DFT results

r2SCAN predicts that YKP4O12 (P21) has a refractive index for light polarized along the b axis of 1.596, a refractive index with the optical electric field at polar angle 46° from the z-axis and azimuthal angle 0° from the x-axis of 1.610 and a refractive index with the optical electric field at polar angle 44° from the z-axis and azimuthal angle 180° from the x-axis of 1.615.
r2SCAN+rVV10 predicts that TiAl(101)/SrHfO3(001) has a vertical distance across the interface of 1.08 Å.
r2SCAN predicts that MgPdGa3 (P21/c) has a worst-axis resistivity scaling figure of merit ρ_0 × λ of 25.3 ×10⁻¹⁶ Ω m².
r2SCAN gives the (001) surface of Ca2Ir2Si (calcium iridium silicide) (C2/c) (outermost layer a half-occupied layer of Si, subsurface Ca) a direction-averaged surface stress (tensile positive) of 1.9 N/m.
r2SCAN predicts that V3Fe4 (R-3) has an EFG tensor eigenvalue V_zz for V of -0.39 ×10²¹ V/m², a quadrupole asymmetry parameter for vanadium of 0.37, a V quadrupolar coupling magnitude of 0.491 MHz and a highest V NQR frequency of 0.104 MHz.
r2SCAN gives MoFePt2 intermetallic (I4/mmm) a volume-specific absorption cross-section σ_abs/V of a small sphere in H₂O (400–700 nm) of 8.4 μm²/μm³ and a volume-specific absorption cross-section σ_abs/V of a small sphere in H₂O (700–1350 nm) of 3.3 μm²/μm³.
r2SCAN + spin-orbit coupling gives electrons in BaAg2MgV2O8 (P-3) (remark: The electrons are so heavy that they may hop rather than move in bands, which the calculation assumes) an absolute Seebeck coefficient S(T = 900 K) at doping level N = 1e+18 cm⁻³ of -908 μV K⁻¹, an absolute Seebeck coefficient S(T = 900 K) at doping level N = 1e+19 cm⁻³ of -710 μV K⁻¹, an absolute Seebeck coefficient S(T = 900 K) at doping level N = 1e+20 cm⁻³ of -512 μV K⁻¹ and an absolute Seebeck coefficient S(T = 900 K) at doping level N = 1e+21 cm⁻³ of -314 μV K⁻¹.
r2SCAN predicts that orthorhombic CuTa2O6 (Pmmm) (remark: without LO-TO splitting) has a highest Γ-point phonon frequency of 923 cm^-1.
r2SCAN predicts that CaReN3 (C2/c) has a n(Re 5d) per atom summed over filled states of 4.2, a centroid of the occupied Re 5d PDOS (E_VBM = 0) of -4.19 eV, a n(N 2p) per atom summed over filled states of 4.1 and a centroid of the occupied N 2p PDOS (E_VBM = 0) of -2.33 eV.
r2SCAN+rVV10 predicts that Fd-3m MgAl2O4(100) on Fd-3m ZnCr2O4(100) has a shortest interatomic distance across the interface of 1.90 Å.
r2SCAN predicts that EuAl3B4O12 (C2) has a root mean square displacement (RMSD) of Eu along the crystallographic a axis at 298 K of 0.076 Å, an rms vibrational amplitude of Eu in the b direction at 298 K of 0.080 Å, a r.m.s. amplitude of thermal vibration of Eu along the c-axis at T = 298 K of 0.072 Å, a root mean square displacement (RMSD) of Al along the crystallographic a axis at 298 K of 0.060 Å, an rms vibrational amplitude of Al in the b direction at 298 K of 0.058 Å and a r.m.s. amplitude of thermal vibration of Al along the c-axis at T = 298 K of 0.061 Å.
r2SCAN gives Ba2B2O5 (Immm) an average Bader volume of Ba of 27.1 Å3, an average Bader volume of B of 1.8 Å3 and an average Bader volume of O of 19.2 Å3.
r2SCAN gives BaLaIn4 intermetallic (F-43m) a mean Bader charge on barium atoms of 1.03 e, a mean Bader charge on lanthanum atoms of 1.23 e and a mean Bader charge on indium atoms of -0.57 e.
PBEsol+DMFT at 300 K with a fixed double counting, paramagnetic predicts that TcOsSb4 (P2/m) (double counting: fixed, kelvin: 300) has a paramagnetic DMFT band gap of 0.0 eV, a DFT+DMFT mass enhancement factor of 1.70, a DMFT-calculated electronic heat capacity coefficient per f.u. of 26.6 mJ/(mol K²), a largest long-lived local moment of the paramagnet along a single axis from dynamical mean-field theory of 0.50 Bohr magnetons and a highest DMFT-calculated instantaneous local moment along the quantization axis of 1.77 Bohr magnetons.
MACE-MPA-0 (machine-learned potential) predicts that Ba2OsBiO6 (R-3) (-0.75% uniaxial strain along [1-100]) (remark: not the ground state; doubtful: the cells may differ in a second way, such as a distortion that only some of them made, so their differences needn't come from the stated change) has a strain energy of 0.327 meV/atom and a tension-positive uniaxial stress of 0.845 GPa.
r2SCAN+U predicts that Ca3Co2O7 (calcium cobalt oxide) (Cc) has a K/μ of 2.13, a compressional wave velocity of 7.11 km s⁻¹, a transverse sound velocity of 3.82 km s⁻¹, an average elastic wave velocity v_m of 4.27 km s⁻¹, a Debye temperature (Θ_D) of 569 K and a minimum phonon thermal conductivity of 1.6 W/m-K.